DFT results

| formula | space group | case | theory | remark | result |
|---|---|---|---|---|---|
| Ca$_{3}$YAlTi$_{3}$O$_{12}$ | Pc | - | B3LYP | - | cell volume per atom 11.1 Å^3/atom |
| Zr3Nb on amorphous SiO2 | - | - | DFT-r2SCAN | a learned potential made the glass | WF_eff 3.61 eV; work function of the metal surface exposed by separating the interface 3.35 eV; unrelaxed W$_{ad}$ 3.11 J m-2 |
| C$_{18}$H$_{10}$F$_{2}$N$_{2}$O$_{4}$ | P-1 | under 2 GPa pressure | rVV10 | without LO-TO splitting | highest-frequency Γ mode without LO–TO splitting 3202 cm-1 |
| PbTiO$_{3}$ | C2/m | - | DFT-HSE06 | - | calculated energy band gap 3.52 eV |
| P-3m1 Sb2Te(0001) on Fm-3m TiC(100) | - | - | r2SCAN+rVV10 | - | ideal work of separation (W$_{sep}$) 0.57 J m-2; minimum interfacial distance 2.31 Å; work function difference (Sb$_{2}$Te minus TiC) -0.40 eV |
| amorphous 10GeO$_{2}$·90TeO$_{2}$ | - | - | r2SCAN+rVV10 | a learned potential made the glass; this method failed its lab check; its conductivities tend to be low | κ$_{AF}$ at 100 K 0.299 W m-1 K-1; κ$_{AF}$ at 150 K 0.382 W m-1 K-1; κ$_{AF}$ at 200 K 0.441 W m-1 K-1; κ$_{AF}$ at 250 K 0.484 W m-1 K-1; κ$_{AF}$ at 400 K 0.556 W m-1 K-1; κ$_{AF}$ at 500 K 0.579 W m-1 K-1 |
| Ca3Zr4As3 | C2/m | - | DFT-r2SCAN | - | total magnetic moment per atom 0.00 μ_B/atom |
| Y$_{4}$Ti$_{3}$O$_{12}$ | P-1 | - | DFT-r2SCAN | - | hydrostatic pressure coefficient of the energy gap -5.0 meV/GPa; calculated band gap volume deformation potential 0.68 eV; calculated volume deformation potential of the minimum direct band gap 0.09 eV; bulk modulus B 138 GPa |
| Na2Ga2Te3Se | #5 | - | r2SCAN+rVV10 | - | electron effective mass at 17° from the c axis 0.22 m0; m$_{e}$* along b 0.25 m0; electron effective mass m* along a direction tilted 17° from the reciprocal axis a* 0.28 m0 |
| C$_{3}$H$_{8}$N$_{10}$O$_{4}$ | P-1 | - | r2SCAN+rVV10 | - | elastic tensor component C$_{45}$ -1.5 GPa; elastic tensor component C$_{46}$ 1.2 GPa; elastic tensor component C$_{56}$ -4.0 GPa |
| Sr2Au6ZnSi | R-3m | - | DFT-r2SCAN | - | mean Bader charge on strontium atoms 1.50 e; mean Bader charge on gold atoms -0.79 e; mean Bader charge on zinc atoms 0.46 e; mean Bader charge on silicon atoms 1.27 e |
| Na$_{2}$Cu$_{5}$Si$_{4}$O$_{14}$ | P-1 | - | r2SCAN+U | - | largest spin magnetic moment in an atom-centered sphere 0.72 μB |
| Cs3RbSe2 | P-4m2 | - | DFT-HSE06 | - | cell volume per atom 48.8 Å^3/atom |
| AcCdPO | P4/nmm | - | DFT-r2SCAN | - | EFG V$_{zz}$ (O) 0.29 ×10²¹ V/m²; EFG asymmetry parameter η at the O site 0.00; absolute value of the nuclear quadrupole coupling constant of oxygen 0.182 MHz; frequency of the uppermost O NQR line 0.055 MHz |
| As$_{2}$Te$_{3}$(100) [C2/m] covered by YSi$_{2}$(001) [I4$_{1}$/amd] | - | - | r2SCAN+rVV10 | - | minimum interfacial distance 2.93 Å; interface dipole potential 0.18 eV |
| MgYZn2Ga | I-4m2 | on the lattice of MgYZn2Pb | DFT-PBEsol | - | average DOS within approximately ±0.2 eV of the Fermi level 0.530 states/eV per atom |